{"compound": "orthorhombic MgAuZn₂", "space_group": "Cmcm, #63", "method": "r2SCAN", "energy above hull [meV/atom]": 41, "cohesive energy [eV/atom]": 2.29, "states at Fermi level [per eV per atom]": 0.30, "unenhanced Sommerfeld coefficient [mJ/(mol K²)]": 2.84, "density [g/cm³]": 8.41, "formation energy with spin-orbit coupling [eV/atom]": -0.290}
{"compound": "Zr6In5Ga", "space_group": "Immm", "method": "r2SCAN", "energy above hull [meV/atom]": 33, "cohesive energy [eV/atom]": 4.53, "states at Fermi level [per eV per atom]": 0.55, "unenhanced Sommerfeld coefficient [mJ/(mol K²)]": 15.5, "density [g/cm³]": 7.70}
{"compound": "La4PdIn3", "space_group": "P4/mmm", "method": "r2SCAN", "energy above hull [meV/atom]": 54, "cohesive energy [eV/atom]": 4.04, "states at Fermi level [per eV per atom]": 0.71, "unenhanced Sommerfeld coefficient [mJ/(mol K²)]": 13.44, "density [g/cm³]": 7.14}
{"compound": "monoclinic In₃AsP₂", "space_group": "Cc, #9", "method": "r²SCAN+rVV10", "isochoric heat capacity (50 K) [J/(mol K)]": 47.4, "isochoric heat capacity (100 K) [J/(mol K)]": 87.0, "isochoric heat capacity (200 K) [J/(mol K)]": 125.4, "isochoric heat capacity (298 K) [J/(mol K)]": 137.4, "isochoric heat capacity (600 K) [J/(mol K)]": 146.4, "isochoric heat capacity (1000 K) [J/(mol K)]": 148.2}
{"compound": "Pd4Au3Sn2", "space_group": "C2/m", "method": "r2SCAN", "energy above hull [meV/atom]": 35, "cohesive energy [eV/atom]": 4.00, "states at Fermi level [per eV per atom]": 0.29, "unenhanced Sommerfeld coefficient [mJ/(mol K²)]": 6.21, "density [g/cm³]": 13.64, "formation energy with spin-orbit coupling [eV/atom]": -0.315}
{"compound": "tetragonal ordered Ba₂Sb₀.₅P₀.₅", "space_group": "P4/mmm, #123", "method": "r²SCAN+rVV10", "energy above hull [meV/atom]": 52, "cohesive energy [eV/atom]": 3.60, "states at Fermi level [per eV per atom]": 0.49, "unenhanced Sommerfeld coefficient [mJ/(mol K²)]": 3.48, "density [g/cm³]": 4.72, "formation energy with spin-orbit coupling [eV/atom]": -1.056}
{"compound": "tetragonal Lu₂RuCu₃Si₄", "space_group": "P4̄m2, #115", "method": "r²SCAN, quasi-harmonic to first order, at constant pressure, with the electrons' part, if any", "heat capacity at constant pressure at 300 K by r2SCAN [J/(mol K)]": 230}
{"compound": "tetragonal PdAu₂Zn₅", "space_group": "I4/mmm, #139", "method": "r2SCAN", "energy above hull [meV/atom]": 39, "cohesive energy [eV/atom]": 2.55, "states at Fermi level [per eV per atom]": 0.21, "unenhanced Sommerfeld coefficient [mJ/(mol K²)]": 3.92, "density [g/cm³]": 11.6, "formation energy with spin-orbit coupling [eV/atom]": -0.270}
{"compound": "orthorhombic La₄Ga₃Sn", "space_group": "Pmm2, #25", "method": "r2SCAN", "energy above hull [meV/atom]": 21, "cohesive energy [eV/atom]": 4.19, "states at Fermi level [per eV per atom]": 0.60, "unenhanced Sommerfeld coefficient [mJ/(mol K²)]": 11.36, "density [g/cm³]": 6.26, "formation energy with spin-orbit coupling [eV/atom]": -0.758}
{"compound": "orthorhombic La₂PtAl", "space_group": "Amm2, #38", "method": "r2SCAN", "energy above hull [meV/atom]": 73, "cohesive energy [eV/atom]": 5.09, "states at Fermi level [per eV per atom]": 1.01, "unenhanced Sommerfeld coefficient [mJ/(mol K²)]": 9.56, "density [g/cm³]": 7.64, "formation energy with spin-orbit coupling [eV/atom]": -0.804}
{"compound": "trigonal NiGeTeO₆", "space_group": "P3̄1c, #163", "method": "r²SCAN+U", "vibrational entropy (50 K) [J/(mol K)]": 5.4, "vibrational entropy (100 K) [J/(mol K)]": 27.9, "vibrational entropy (200 K) [J/(mol K)]": 85.5, "vibrational entropy (298 K) [J/(mol K)]": 140.4, "vibrational entropy (600 K) [J/(mol K)]": 269.1, "vibrational entropy (1000 K) [J/(mol K)]": 377.1}
{"compound": "monoclinic Sr₆Pd₂O", "space_group": "P2₁/c, #14", "method": "r2SCAN", "energy above hull [meV/atom]": 57, "cohesive energy [eV/atom]": 3.34, "states at Fermi level [per eV per atom]": 0.32, "unenhanced Sommerfeld coefficient [mJ/(mol K²)]": 6.84, "density [g/cm³]": 4.34}
{"compound": "PdPt7Bi2As2", "space_group": "I4/mmm", "method": "r2SCAN", "energy above hull [meV/atom]": 10, "cohesive energy [eV/atom]": 4.77, "states at Fermi level [per eV per atom]": 0.55, "unenhanced Sommerfeld coefficient [mJ/(mol K²)]": 15.6, "density [g/cm³]": 14.4, "formation energy with spin-orbit coupling [eV/atom]": -0.204}
{"compound": "amorphous SiO₂-TiO₂-Al₂O₃ (molar ratio 67.7:26.5:5.8)", "method": "r²SCAN+rVV10", "remark": "a learned potential made the glass", "vibrational entropy at 300 K [k_B per atom]": 1.83, "zero-point energy [meV/atom]": 96.1}
{"compound": "orthorhombic CrNi₂Si₃", "space_group": "Pmc2₁, #26", "method": "r2SCAN", "energy above hull [meV/atom]": 58, "cohesive energy [eV/atom]": 4.82, "states at Fermi level [per eV per atom]": 0.24, "unenhanced Sommerfeld coefficient [mJ/(mol K²)]": 3.42, "density [g/cm³]": 5.89}
{"compound": "SrPt3Si2", "space_group": "P63/mmc", "method": "r2SCAN", "energy above hull [meV/atom]": 77, "cohesive energy [eV/atom]": 5.58, "states at Fermi level [per eV per atom]": 0.39, "unenhanced Sommerfeld coefficient [mJ/(mol K²)]": 5.46, "density [g/cm³]": 10.87, "formation energy with spin-orbit coupling [eV/atom]": -0.855}
{"compound": "Sc6Ga2N", "space_group": "Fm-3m", "method": "PET-OMAD-S (machine-learned potential)", "lowest optical phonon at the zone centre (negative if imaginary) [cm⁻¹]": 71.43, "mean linear thermal expansion coefficient at 300 K [10⁻⁶/K]": 11.03, "mean Grüneisen parameter at 300 K": 1.292, "heat capacity at constant pressure at 300 K [J/(mol K)]": 206.01, "entropy at 298.15 K [J/(mol K)]": 262.44}
{"compound": "orthorhombic Tm₆Co₂Ga", "space_group": "Immm, #71", "method": "r2SCAN", "energy above hull [meV/atom]": 10, "states at Fermi level [per eV per atom]": 0.63, "unenhanced Sommerfeld coefficient [mJ/(mol K²)]": 13.41, "density [g/cm³]": 9.79, "net moment without 4f moments [μB per formula unit]": 0.00}
{"compound": "cubic AuIn₂", "space_group": "Fm3̄m, #225", "method": "r²SCAN, harmonic, at constant volume", "harmonic heat capacity at 298 K by r2SCAN [J/(mol K)]": 73.5}
{"compound": "orthorhombic ZrPTe", "space_group": "Immm, #71", "method": "r2SCAN", "energy above hull [meV/atom]": 19, "cohesive energy [eV/atom]": 4.85, "states at Fermi level [per eV per atom]": 0.08, "unenhanced Sommerfeld coefficient [mJ/(mol K²)]": 0.54, "density [g/cm³]": 5.92, "formation energy with spin-orbit coupling [eV/atom]": -1.062}
{"compound": "chalcopyrite CuInSe₂", "space_group": "I4̄2d, #122", "method": "PBEsol", "mean linear thermal expansion coefficient at 300 K [10⁻⁶/K]": 6.625, "mean Grüneisen parameter at 300 K": 0.760, "heat capacity at constant pressure at 300 K [J/(mol K)]": 95.96, "entropy at 298.15 K [J/(mol K)]": 158.72, "expt.": "linear thermal expansion coefficient 6.6 10⁻⁶/K (chalcopyrite, 300 K), standard entropy 163 J/(mol K) (298 K, EMF)"}
{"compound": "orthorhombic Y₅ScAl₆", "space_group": "Immm, #71", "method": "r2SCAN", "energy above hull [meV/atom]": 49, "cohesive energy [eV/atom]": 4.28, "states at Fermi level [per eV per atom]": 0.34, "unenhanced Sommerfeld coefficient [mJ/(mol K²)]": 9.6, "density [g/cm³]": 3.98}
{"compound": "monoclinic Ba₂LaTaO₆", "space_group": "P2₁/c, #14", "method": "r2SCAN", "vibrational entropy (50 K) [J/(mol K)]": 34, "vibrational entropy (100 K) [J/(mol K)]": 97, "vibrational entropy (200 K) [J/(mol K)]": 203, "vibrational entropy (298 K) [J/(mol K)]": 283, "vibrational entropy (600 K) [J/(mol K)]": 441, "vibrational entropy (1000 K) [J/(mol K)]": 565}
{"compound": "Sc6Rh5Pd", "space_group": "Immm", "method": "r2SCAN", "energy above hull [meV/atom]": 10, "cohesive energy [eV/atom]": 5.66, "states at Fermi level [per eV per atom]": 0.48, "unenhanced Sommerfeld coefficient [mJ/(mol K²)]": 13.6, "density [g/cm³]": 7.36}
{"compound": "monoclinic KBi₂VO₆", "space_group": "Cc, #9", "method": "r²SCAN+rVV10, harmonic", "ratio of the lowest phonon gap's upper edge to its lower (1 if there is no gap) by r2SCAN": 1.04, "zero-point energy by r2SCAN [meV per atom]": 56.6, "vibrational entropy at 298 K by r2SCAN [J/(mol K)]": 269}
{"compound": "monoclinic Mg₂Ir₂Si", "space_group": "C2/c, #15", "method": "r2SCAN", "energy above hull [meV/atom]": 0.0, "cohesive energy [eV/atom]": 5.10, "states at Fermi level [per eV per atom]": 0.18, "unenhanced Sommerfeld coefficient [mJ/(mol K²)]": 2.10, "density [g/cm³]": 8.92, "formation energy with spin-orbit coupling [eV/atom]": -0.618}
{"compound": "tetragonal Sr₃FeRhO₇", "space_group": "I4mm, #107", "method": "r2SCAN", "energy above hull [meV/atom]": 17, "cohesive energy [eV/atom]": 5.18, "states at Fermi level [per eV per atom]": 0.25, "unenhanced Sommerfeld coefficient [mJ/(mol K²)]": 7.0, "density [g/cm³]": 5.83}
{"compound": "orthorhombic SrF", "space_group": "Fddd, #70", "method": "r2SCAN", "energy above hull [meV/atom]": 83, "cohesive energy [eV/atom]": 4.43, "states at Fermi level [per eV per atom]": 0.28, "unenhanced Sommerfeld coefficient [mJ/(mol K²)]": 1.32, "density [g/cm³]": 3.34}
{"compound": "orthorhombic TaAlB", "space_group": "Cmcm, #63", "method": "r2SCAN", "energy above hull [meV/atom]": 58, "cohesive energy [eV/atom]": 6.46, "states at Fermi level [per eV per atom]": 0.32, "unenhanced Sommerfeld coefficient [mJ/(mol K²)]": 2.28, "density [g/cm³]": 9.73, "formation energy with spin-orbit coupling [eV/atom]": -0.551}
{"compound": "monoclinic Zr₂TiFe₄As₄", "space_group": "Pm, #6", "method": "r2SCAN", "energy above hull [meV/atom]": 82, "cohesive energy [eV/atom]": 4.82, "states at Fermi level [per eV per atom]": 0.37, "unenhanced Sommerfeld coefficient [mJ/(mol K²)]": 9.7, "density [g/cm³]": 6.98}
{"compound": "MnFeCuGe2", "space_group": "Pmma", "method": "r2SCAN", "energy above hull [meV/atom]": 72, "cohesive energy [eV/atom]": 3.93, "states at Fermi level [per eV per atom]": 0.45, "unenhanced Sommerfeld coefficient [mJ/(mol K²)]": 5.35, "density [g/cm³]": 7.64}
{"compound": "L12 NbZn₃", "method": "PBEsol+DMFT", "electronic heat capacity coefficient γ [mJ/(mol K²)]": 3.632}